At the r²SCAN level, trigonal HfAgLiCl$_{6}$ [P$\bar{3}$1c] shows an energy above the convex hull of 0.0 meV/atom, a cohesion energy of 3.87 eV atom⁻¹, a density ρ of 3.97 g/cm^3 and a formation enthalpy with spin-orbit coupling of -1.799 eV atom⁻¹.
According to r²SCAN, monoclinic Nb$_{2}$Gd$_{4}$Na$_{2}$K$_{2}$O$_{13}$ [C2/c] has an energy above the convex hull of 0.0 meV/atom, a cohesion energy of 6.12 eV atom⁻¹ and a density ρ of 5.64 g/cm^3.
According to r2SCAN+rVV10, triclinic In$_{2}$SiSe$_{3}$ [P$\bar{1}$] has an energy above the convex hull of 149 meV/atom, a cohesion energy of 3.47 eV atom⁻¹ and a density ρ of 4.96 g/cm^3.
At the r2SCAN+rVV10 level, triclinic C$_{18}$H$_{18}$N$_{8}$Pd [P$\bar{1}$] shows an energy above the convex hull of 184 meV/atom, a cohesion energy of 4.99 eV atom⁻¹ and a density ρ of 1.84 g/cm^3.
According to r2SCAN+rVV10, orthorhombic CuLa$_{2}$CsS$_{4}$ [Cmcm] has an energy above the convex hull of 0.0 meV/atom, a cohesion energy of 5.18 eV atom⁻¹ and a density ρ of 4.65 g/cm^3.
At the r2SCAN+rVV10 level, tetragonal Ba$_{5}$OSe$_{4}$ [I4] shows an energy above the convex hull of 85 meV/atom, a cohesion energy of 4.88 eV atom⁻¹ and a density ρ of 5.09 g/cm^3.
At the r²SCAN level, tetragonal lithium scandate (LiScO$_{2}$) [I4$_{1}$/amd] shows an energy above the convex hull of 0.0 meV/atom, a cohesion energy of 6.07 eV atom⁻¹ and a density ρ of 3.44 g/cm^3.
At the r2SCAN+U level, calcite-type FeBO3 [R-3c] shows an energy above the convex hull of 0.0 meV/atom and a density ρ of 4.23 g/cm^3. In experiments on it, the density is 4.28 g/cm³ (trigonal, 298 K, X-ray density).
At the r2SCAN+U+rVV10 level, triclinic AuCu$_{2}$F$_{8}$ [P$\bar{1}$] shows an energy above the convex hull of 55 meV/atom, a density ρ of 5.64 g/cm^3 and a formation enthalpy with spin-orbit coupling of -1.474 eV atom⁻¹.
According to r2SCAN+rVV10, monoclinic C$_{7}$H$_{8}$CdN$_{4}$O$_{5}$S [P2$_{1}$] has an energy above the convex hull of 221 meV/atom, a cohesion energy of 4.70 eV atom⁻¹ and a density ρ of 2.38 g/cm^3.
At the r2SCAN+rVV10 level, triclinic C$_{10}$H$_{7}$ClN$_{4}$ [P$\bar{1}$] shows an energy above the convex hull of 320 meV/atom, a cohesion energy of 5.13 eV atom⁻¹ and a density ρ of 1.64 g/cm^3.
At the r2SCAN+U level, triclinic Cr$_{4}$Si$_{4}$O$_{13}$ [P$\bar{1}$] shows an energy above the convex hull of 110 meV/atom and a density ρ of 3.77 g/cm^3.